Computed values

AuLaBaTe2Se in Cmcm by r2SCAN+rVV10 shifted to the HSE06 gap => calculated E_onset − E_g 0.49 eV, direct absorption onset at α = 10 μm⁻¹ 2.53 eV, 589 nm absorption coefficient due to k-conserving transitions 2.0 per μm, ideal PCE at 0.5 μm absorber thickness (direct transitions only) 17.1 %